Simulation summary

crystal	symmetry	system	functional	remark	result
Zn4IrCu	I4/mmm, #139	-	r²SCAN	-	wavenumber of the lowest-lying optical phonon at the Brillouin zone centre (negative if imaginary) 57.10 cm⁻¹
BaAl2O4	Ama2, #40	at T = 300 K	r²SCAN	-	ω at 50% κ_ph accumulation (100 nm grains) 231 cm⁻¹; ω at 90% κ_ph accumulation (100 nm grains) 559 cm⁻¹
Sc2Cu3In2	R-3m, #166	-	GGA-PBEsol	-	wavenumber of the lowest-lying optical phonon at the Brillouin zone centre (negative if imaginary) 75.91 cm⁻¹
La5NS4	I4/mmm	(100) surface, 8.1 Å film	r²SCAN	-	mean nearest-neighbour distance 2.701 Å; geometric slab thickness excluding atomic radii 6.616 Å; shortest interatomic contact 2.228 Å
Pt2AgAu	P2/m, #10	+1% equibiaxial strain in (001)	GGA-PBEsol	-	wavenumber of the lowest-lying optical phonon at the Brillouin zone centre (negative if imaginary) 74.30 cm⁻¹
CePd2Si2	I4/mmm, #139	-	r²SCAN	-	average Bader volume per Ce atom 19.7 Å³; average Bader volume per Pd atom 18.7 Å³; average Bader volume per Si atom 15.8 Å³
Cu6TaVS8	P-4m2, #115	-	r²SCAN	-	maximum thickness-shear electromechanical coupling coefficient k² 0.8 %; maximum e_31,f 0.13 C/m²; highest figure of merit for piezoelectric energy harvesting 0.31 GPa
Si3N4 glass	-	Si(N), site-averaged	r²SCAN	the same calculation in HSE06 failed its lab check in oxides; a learned potential made the glass	E(+2/+1) - E_VBM 0.01 eV; E(+1/0) - E_VBM 1.67 eV; acceptor ionization energy (0/−1) 1.47 eV; E(+1/−1) - E_VBM 1.57 eV
amorphous Zr0.7Ta0.3O2.15 on Si3Ge	-	-	r²SCAN	a learned potential made the glass; this method failed its lab check	density of the dielectric 5.855 g/cc; gate dielectric optical permittivity ε_opt 4.236
Zr6Fe2Ag	Immm, #71	-	r²SCAN	-	net magnetization 0.0 Bohr magnetons per atom
Tl2WF6	P21/c	-	r²SCAN+U	-	F 2p orbital occupancy per atom 5.6; VBM-referenced center of mass of the occupied F 2p partial DOS -4.96 eV
MgCu2Si2	I4/mmm, #139	-	GGA-PBEsol	-	shear modulus G 27 GPa; Young's modulus E 75 GPa
LaSc0.75Lu0.25O3/LaScO3 interface (substrate: BaSnO3(001))	-	-	a dielectric-dependent hybrid + SOC	this method failed a lab check: barrier for electrons	conduction-band edge of the second layer above that of the first layer -0.146 eV
Mg3SeS2	Immm, #71	F(S), in the growth regime where the defect forms most readily	r²SCAN with HSE06 band edges	further charges may be stable	defect formation energy with E_F halfway between the VBM and CBM 0.28 eV
Sr2InN	Cmcm	-	r²SCAN+rVV10	-	In 5s orbital occupancy per atom 1.4; In 5s-band center vs. E_F (occupied states) -5.01 eV; In 5p orbital occupancy per atom 2.3; In 5p-band center vs. E_F (occupied states) -1.46 eV; N 2p orbital occupancy per atom 4.8; N 2p-band center vs. E_F (occupied states) -0.92 eV
Cd2Zn3S2Se3	Imm2, #44	uniaxial strain ε = -0.75% along [010]	GGA-PBEsol	-	elastic strain energy 0.273 meV/atom; uniaxial normal stress (compression negative) -0.504 GPa